First-principles data

Formula, Space group, Method, Result
Y2NiRhAl4, Amm2, DFT (r2SCAN), unscreened Drude plasma energy 3.78 eV; lowest bare plasma energy over all polarisations 2.96 eV; first (lowest) plasmon energy 14.88 eV; plasmonic quality factor −ε1/ε2 at 633 nm 0.08; solar absorptance of an opaque sample 43 %; luminous transmittance T_lum for a 10 nm thin film 27 %
HfZr3Cu2, P4mm, DFT (r2SCAN), unscreened Drude plasma energy 3.56 eV; lowest bare plasma energy over all polarisations 3.00 eV; first (lowest) plasmon energy 15.77 eV; plasmonic quality factor −ε1/ε2 at 633 nm 0.01; solar absorptance of an opaque sample 40 %; luminous transmittance T_lum for a 10 nm thin film 20 %
Mg4Pt2AlSi, P-6m2, DFT (r2SCAN), unscreened Drude plasma energy 4.88 eV; lowest bare plasma energy over all polarisations 1.26 eV; first (lowest) plasmon energy 15.41 eV; solar absorptance of an opaque sample 46 %; luminous transmittance T_lum for a 10 nm thin film 28 %; hyperbolic bandwidth 0.29 eV
Zn3Pt3Pd2, Immm, DFT (r2SCAN), unscreened Drude plasma energy 4.45 eV; lowest bare plasma energy over all polarisations 3.82 eV; plasmonic quality factor −ε1/ε2 at 633 nm 0.27; solar absorptance of an opaque sample 34 %; luminous transmittance T_lum for a 10 nm thin film 18 %; hyperbolic bandwidth 0.00 eV
Pd8Mg2As, P4/mmm, DFT (r2SCAN), unscreened Drude plasma energy 4.57 eV; lowest bare plasma energy over all polarisations 4.39 eV; plasmonic quality factor −ε1/ε2 at 633 nm 0.33; solar absorptance of an opaque sample 37 %; luminous transmittance T_lum for a 10 nm thin film 24 %; hyperbolic bandwidth 0.00 eV
Zn3AgCa4, Pmm2, DFT (r2SCAN), unscreened Drude plasma energy 4.55 eV; lowest bare plasma energy over all polarisations 3.46 eV; first (lowest) plasmon energy 4.02 eV; energy width of the transparent range above the plasmon 0.00 eV; plasmonic quality factor −ε1/ε2 at 633 nm 1.6; solar absorptance of an opaque sample 25 %
Mg2Au4Ga, C2/m, DFT (r2SCAN), unscreened Drude plasma energy 6.63 eV; lowest bare plasma energy over all polarisations 5.75 eV; first (lowest) plasmon energy 9.96 eV; plasmonic quality factor −ε1/ε2 at 633 nm 0.66; solar absorptance of an opaque sample 25 %; luminous transmittance T_lum for a 10 nm thin film 20 %
Ga2Rh9W, P4/mmm, DFT (r2SCAN), unscreened Drude plasma energy 4.45 eV; lowest bare plasma energy over all polarisations 3.47 eV; first (lowest) plasmon energy 21.85 eV; plasmonic quality factor −ε1/ε2 at 633 nm 0.04; solar absorptance of an opaque sample 32 %; luminous transmittance T_lum for a 10 nm thin film 11 %
Sc2YAs3, Immm, DFT (r2SCAN), unscreened Drude plasma energy 2.30 eV; first (lowest) plasmon energy 16.79 eV; solar absorptance of an opaque sample 59 %; luminous transmittance T_lum for a 10 nm thin film 33 %; hyperbolic bandwidth 0.00 eV; average imaginary part of the interband relative permittivity (800–2500 nm) 7.3
Ag5Cu2Pd5, C2/m, DFT (r2SCAN), unscreened Drude plasma energy 5.84 eV; lowest bare plasma energy over all polarisations 5.55 eV; plasmonic quality factor −ε1/ε2 at 633 nm 0.42; solar absorptance of an opaque sample 36 %; luminous transmittance T_lum for a 10 nm thin film 30 %; hyperbolic bandwidth 0.00 eV
Al2Au2Cu, Pmmn, DFT (r2SCAN), unscreened Drude plasma energy 7.26 eV; lowest bare plasma energy over all polarisations 6.33 eV; first (lowest) plasmon energy 14.12 eV; plasmonic quality factor −ε1/ε2 at 633 nm 1.8; solar absorptance of an opaque sample 25 %; luminous transmittance T_lum for a 10 nm thin film 47 %
AgPdLa6, I4/mmm, DFT (r2SCAN), unscreened Drude plasma energy 2.98 eV; lowest bare plasma energy over all polarisations 2.89 eV; first (lowest) plasmon energy 9.71 eV; plasmonic quality factor −ε1/ε2 at 633 nm 0.35; solar absorptance of an opaque sample 37 %; luminous transmittance T_lum for a 10 nm thin film 23 %